Computed values

Zr2PbO3 in P-6m2 by PBEsol → unit-cell volume 86.06 Å³, number of atoms in the cell 6, volume per atom 14.34 Å³
Ag₂Y₂SeS₃ in No. 8 by r2SCAN → cell volume V 387.9 Å³, number of atoms in the cell 16, volume per atom 24.24 Å³
InMnPb₂Br₈ in No. 10 by r2SCAN+U+rVV10 → cell volume (Z = 1) 387.6 Å³
NbMgO₃ in No. 165 by r2SCAN → unit cell volume (60 atoms) 648.6 Å³
defect chalcopyrite Al₂CdS₄ by r2SCAN → volume of the unit cell (14 atoms) 318.4 Å³, volume per atom 22.74 Å³
CeO₂ in No. 141 by MACE-MPA-0 (machine-learned potential) → unit cell volume (Z = 4) 219.1 Å³
NiPtMo₂ in No. 139 by WC → unit cell volume (Z = 2) 111.8 Å³
HfPbO₃ in No. 99 by PBEsol → unit cell volume (5 atoms) 70.05 Å³